Calculations on Mg4CuGa (I422) with r2SCAN yield a unit cell volume of 226.4 Å³ and a number of atoms in the cell of 12.

Calculations on BaPtBi (P$\bar{6}$m2) with r²SCAN+rVV10 yield a unit cell volume (Z = 1) of 92.16 Å³.

Calculations on bcc iron with PBE yield a unit cell volume of 22.89 Å³ and a number of atoms in the cell of 2.

Calculations on Pb$_{2}$Sn$_{4}$S$_{4}$TeSe (Cm) with PBEsol yield a cell volume of 1317 Å³ and a number of formula units Z of 4.